{"formula": "Ge2BiSb3Te8", "sg": "Pm", "xc": "rev-vdW-DF2", "cell volume [Å³]": 440.9, "number of atoms in the cell": 14}
{"formula": "orthorhombic Ge5Nb", "sg": "Cmcm, orthorhombic", "xc": "r²SCAN", "cell volume [Å³]": 474.5, "number of formula units Z": 4}
{"formula": "monoclinic GaHgIn2Mg2", "sg": "Pm, monoclinic", "xc": "MACE-MPA-0 (machine-learned potential)", "cell volume (12 atoms) [Å³]": 276.2, "volume per atom [Å³]": 23.02}
{"formula": "cubic AgLi2Sn", "sg": "F-43m, cubic", "xc": "HSE06", "cell volume [Å³]": 281.2, "number of formula units Z": 4}
{"formula": "monoclinic Br3Hg3N", "sg": "Pm, monoclinic", "xc": "SOGGA", "cell volume [Å³]": 183.2, "number of atoms in the cell": 7, "volume per atom [Å³]": 26.17}
{"formula": "rhombohedral ordered Mg0.5Zn0.5GeO3", "sg": "R3, rhombohedral", "xc": "PBE", "cell volume (hexagonal axes) [Å³]": 306.5, "number of atoms in the cell": 30}
{"formula": "monoclinic CaHfO5Si", "sg": "C2/c, monoclinic", "xc": "HSE06", "cell volume (32 atoms) [Å³]": 406.0}
{"formula": "HoFe3C2", "sg": "P6/mmm", "xc": "r²SCAN", "remark": "doubtful", "cell volume (6 atoms) [Å³]": 61.82}
{"formula": "InTi3S6", "sg": "C2/m", "xc": "r²SCAN+rVV10", "cell volume (20 atoms) [Å³]": 412.6}
{"formula": "Heusler AlNi2Ta", "xc": "SCAN", "cell volume (Z = 4) [Å³]": 205.9, "volume per atom [Å³]": 12.87}
{"formula": "rhombohedral AgAuLaMg", "sg": "R3m, rhombohedral", "xc": "PBEsol", "cell volume (hexagonal axes) [Å³]": 273.9, "number of atoms in the cell": 12}
{"formula": "K3YCl6", "sg": "R-3", "xc": "HSE06", "cell volume (hexagonal axes, Z = 3) [Å³]": 1003}
{"formula": "orthorhombic copper(I) oxide (Cu2O)", "sg": "Cmcm, orthorhombic", "xc": "r²SCAN+D4", "cell volume [Å³]": 153.8, "number of formula units Z": 4}
{"formula": "rhombohedral bismuth scandate (BiScO3)", "sg": "R3c, rhombohedral", "xc": "WC", "cell volume (hexagonal axes) [Å³]": 404.1, "number of atoms in the cell": 30, "volume per atom [Å³]": 13.47}
{"formula": "triclinic Mg23N16Pb", "sg": "P1, triclinic", "xc": "r²SCANh", "cell volume [Å³]": 500.4, "number of atoms in the cell": 40}
{"formula": "tetragonal BaBiSr", "sg": "P4/nmm, tetragonal", "xc": "PET-OMat-S (machine-learned potential)", "cell volume (6 atoms) [Å³]": 261.8}
{"formula": "tetragonal Mg2O", "sg": "P4/nmm, tetragonal", "xc": "r²SCAN", "cell volume (12 atoms) [Å³]": 161.5}
{"formula": "rhombohedral Ca4MgSe5", "sg": "R-3m, rhombohedral", "xc": "HSE06", "cell volume (hexagonal axes) [Å³]": 749.9, "number of formula units Z": 3}
{"formula": "PdAgZn", "sg": "I4mm", "xc": "PET-OMAD-S (machine-learned potential)", "cell volume (6 atoms) [Å³]": 88.40}
{"formula": "Ac2RuO6H", "sg": "P21/c", "xc": "r²SCAN", "cell volume [Å³]": 284.2, "number of atoms in the cell": 20}
{"formula": "hexagonal GaHfPt", "sg": "P-6m2, hexagonal", "xc": "HSE06", "cell volume (Z = 1) [Å³]": 51.15}
{"formula": "BPSe4", "sg": "I-4", "xc": "HSE06", "cell volume (12 atoms) [Å³]": 277.3}
{"formula": "hexagonal Li2NPd", "sg": "P6/mmm, hexagonal", "xc": "r²SCAN", "cell volume [Å³]": 47.12, "number of formula units Z": 1}
{"formula": "GaAlP2", "sg": "R-3m", "xc": "GFN1-xTB (tight binding)", "cell volume (hexagonal axes) [Å³]": 554.2, "number of formula units Z": 6, "volume per atom [Å³]": 23.09}
{"formula": "tetragonal Al3CuFe2", "sg": "P4/mmm, tetragonal", "xc": "PBEsol", "cell volume [Å³]": 71.22, "number of atoms in the cell": 6, "volume per atom [Å³]": 11.87}
{"formula": "MgO2", "sg": "Pa-3", "xc": "LDA", "cell volume [Å³]": 108.9, "number of formula units Z": 4}
{"formula": "monoclinic S5Sn3TaTe3", "sg": "Pm, monoclinic", "xc": "rVV10", "cell volume (12 atoms) [Å³]": 331.4, "volume per atom [Å³]": 27.62}
{"formula": "triclinic BrCl5Pd3", "sg": "P-1, triclinic", "xc": "r²SCAN+rVV10", "cell volume [Å³]": 418.7, "number of formula units Z": 2, "volume per atom [Å³]": 23.26}
{"formula": "Mg4Cu3Ga", "sg": "P4/mmm", "xc": "PBEsol", "cell volume (8 atoms) [Å³]": 126.7}
{"formula": "monoclinic Ge4Y3Zn2", "sg": "C2/m, monoclinic", "xc": "r²SCAN", "cell volume [Å³]": 364.5, "number of formula units Z": 2, "volume per atom [Å³]": 20.25}
{"formula": "tetragonal Ag2O8ReTc", "sg": "I-4, tetragonal", "xc": "r²SCAN", "cell volume [Å³]": 329.0, "number of atoms in the cell": 24, "volume per atom [Å³]": 13.71}
{"formula": "trigonal CoFe4V", "sg": "P3m1, trigonal", "xc": "r²SCAN", "cell volume [Å³]": 71.40, "number of formula units Z": 1}